At the r2SCAN+U level, Cs2CeInCl6 in Pmmn shows a site moments (Ce) of 0.99 μB.
At the r2SCAN level, La2MgSn in Fm-3m shows a states at the Fermi level of 0.63 per eV per atom.
According to PET-MAD-S 1.6 (machine-learned potential), Zr2AgIn in P4/mmm (remark: without LO-TO splitting) has a highest zone-center phonon of 176 cm-1.
According to r2SCAN+U, BaCr2Nb2O11 in C2 has a magnetic moment of 0.00 μB/atom.